[PBEsol+DMFT] Co3Ni (P-6m2): electronic heat capacity coefficient = 54.12 mJ/(mol K²)
[PBEsol+DMFT] (10-10) Co1 In1 Sc3 surface (P63/mmc, No. 194), film 11.8 angstroms in thickness: electronic heat capacity coefficient = 10.945 mJ/(mol K²)
[PBEsol+DMFT] (110) gamma-iron disilicide surface (FeSi2), film 3.8 angstroms in thickness: electronic heat capacity coefficient = 3.687 mJ/(mol K²)
[PBEsol+DMFT] MoAl (Cmcm): electronic heat capacity coefficient = 3.798 mJ/(mol K²)
[PBEsol+DMFT] ordered Hf3Zr0.5Ti0.5N (I4/mmm, No. 139): electronic heat capacity coefficient = 12.135 mJ/(mol K²)
[PBEsol+DMFT] (100) Co2 Pt1 W1 surface (I-4m2, No. 119), film 7.3 angstroms in thickness: electronic heat capacity coefficient = 40.76 mJ/(mol K²)
[PBEsol+DMFT] alpha-triniobium octabromide (Nb3Br8), atomically thin sheet, 2 ML: electronic heat capacity coefficient = 37.67 mJ/(mol K²)
[PBEsol+DMFT] TiAl3-type NbGa3, under uniaxial strain of +1.6% in the [001] direction: electronic heat capacity coefficient = 1.908 mJ/(mol K²)
[PBEsol+DMFT] Ti4CuAg (P4/mmm), on the lattice of Ti4AuAg: electronic heat capacity coefficient = 10.956 mJ/(mol K²)
[PBEsol+DMFT] 1T-VSe2 (P-3m1): electronic heat capacity coefficient = 12.096 mJ/(mol K²)
[PBEsol+DMFT] Cr2 Ir5 Ni1 (I4/mmm, No. 139): electronic heat capacity coefficient = 51.344 mJ/(mol K²)